{"compound": "cesium potassium samarium chloride (Cs2KSmCl6)", "space_group": "Fm-3m, No. 225", "method": "r2SCAN+rVV10", "energy separation ΔE to the next valence band [eV]": 0.00}
{"compound": "barium copper titanium sulfide (BaCu2TiS4)", "space_group": "I222, No. 23", "method": "DFT-r2SCAN", "cell volume per atom [Å³ per atom]": 23.1}
{"compound": "CsRbGd2Te4", "space_group": "P-6m2", "method": "r2SCAN+rVV10", "VB1–VB2 splitting in the spin channel of the VBM [eV]": 0.00}
{"compound": "V-Cr-Pt compound VCrPt2", "space_group": "P4/mmm, No. 123", "system": "superlattice, 1/1 stacking", "method": "optB86b-vdW", "formation energy from the elements [eV atom⁻¹]": -0.34}
{"compound": "PtGe2 on CdZnTe2(110)", "method": "r2SCAN with HSE06 band edges", "remark": "this method failed a lab check: a barrier's change between two contacts on one III–V crystal; this method failed a lab check: a barrier's change between two nitrides or other such compounds on Si or Ge", "n-type SBH [eV]": 0.727, "p-type SBH [eV]": 0.750}
{"compound": "BaZr2F10", "space_group": "C2/c", "method": "DFT-HSE06", "calculated band gap [eV]": 8.30}
{"compound": "Sc5CuAg4", "space_group": "P4/mmm", "method": "DFT-r2SCAN", "interband contribution to ε_2 at 0.5 eV": 75, "interband contribution to ε_2 at 0.75 eV": 21, "interband contribution to ε_2 at 1 eV": 8.6, "interband contribution to ε_2 at 1.25 eV": 7.6, "interband contribution to ε_2 at 1.5 eV": 7.2, "interband contribution to ε_2 at 2 eV": 6.1}
{"compound": "C2P4O4S4F4", "space_group": "P2/c, No. 13", "method": "r2SCAN+rVV10", "average QTAIM charge of C [e]": 0.29, "average QTAIM charge of P [e]": 3.02, "average QTAIM charge of O [e]": -1.58, "average QTAIM charge of S [e]": -0.93, "average QTAIM charge of F [e]": -0.66}
{"compound": "Mg6Ge2Si", "space_group": "Immm", "method": "r2SCAN with spin–orbit coupling", "remark": "The undoped crystal's own electrons and holes change the coefficient by 10 μV/K or more up to 10¹⁹ per cm³ at 600 K and up to 10²⁰ at 900 K, and the second set's often at heavier doping and lower temperature too. Those values, of which some even have their sign reversed, hang on the gap, and on giving electrons and holes the same relaxation time. r2SCAN usually makes a gap too narrow. HSE06 gives these bands a gap of 0.47 eV", "intrinsic a-axis conductivity normalised by the relaxation time τ at room temperature [×10¹⁸ per Ω m s]": 0.0014, "intrinsic a-axis conductivity normalised by the relaxation time τ at 600 K [×10¹⁸ per Ω m s]": 0.20, "intrinsic a-axis conductivity normalised by the relaxation time τ at 900 K [×10¹⁸ per Ω m s]": 1.4, "undoped electrical conductivity over relaxation time along the b axis at room temperature [×10¹⁸ per Ω m s]": 0.0014, "undoped electrical conductivity over relaxation time along the b axis at 600 K [×10¹⁸ per Ω m s]": 0.20, "undoped electrical conductivity over relaxation time along the b axis at 900 K [×10¹⁸ per Ω m s]": 1.4}
{"compound": "rubidium hafnium fluoride (Rb2HfF6)", "space_group": "P-3m1, No. 164", "method": "DFT-r2SCAN", "per-axis rms displacement of Rb atoms from equilibrium at 298 K [Å]": 0.141, "per-axis rms displacement of Hf atoms from equilibrium at 298 K [Å]": 0.110, "per-axis rms displacement of F atoms from equilibrium at 298 K [Å]": 0.167}
{"compound": "C7H7ClN2O", "space_group": "P-1, No. 2", "method": "r2SCAN+D3(BJ)", "remark": "doubtful", "harmonic mean of the directional hole effective masses [m₀]": 4.714}
{"compound": "21R-SiC", "system": "point defect C(Si), Wyckoff 3a (0, 0, 0.62), at the chemical potential limit that most favors the defect", "method": "r2SCAN with HSE06 band edges", "defect formation energy ΔH_D,q (q = 0, E_F = E_V) [eV]": 3.35}
{"compound": "MgHfN2", "space_group": "Pnma", "method": "DFT-r2SCAN", "mean longitudinal optical phonon energy [meV]": 78}
{"compound": "trigonal PtS2(0001) on a cubic BAs(111)B substrate", "method": "r2SCAN+rVV10 with HSE06 band edges", "valence band offset (PtS2 relative to BAs) [eV]": -0.23, "conduction band offset (PtS2 relative to BAs) [eV]": -0.78}
{"compound": "Co2B2O5", "space_group": "P-1", "method": "r2SCAN+U", "K/μ": 2.82, "longitudinal elastic wave velocity (v_l) [km s⁻¹]": 7.06, "transverse wave speed c_T [km s⁻¹]": 3.46, "average speed of sound [km s⁻¹]": 3.89, "Θ_D [K]": 542, "minimal lattice thermal conductivity (k_min) [W/m-K]": 1.7}
{"compound": "strontium lanthanum indium oxide (SrLaInO4)", "space_group": "Pca21, No. 29", "system": "point defect V(O), Wyckoff 4a (0.03, 0.46, 0.78), at the chemical potential limit that most favors the defect", "method": "r2SCAN with HSE06 band edges", "remark": "further charges may be stable", "formation energy for E_F in the middle of the band gap [eV]": 0.76}